r2SCAN+rVV10 with HSE06 band edges gives a C(O) center in Au(SeO₃)Cl in P-1, No. 2 (crystallographic site 2i, (x, y, z) = (0.09, 0.0, 0.68)) a number of unpaired electrons (q = +2) of 0.00, a number of unpaired electrons (q = +1) of 1 and a number of unpaired electrons (q = 0) of 0.00.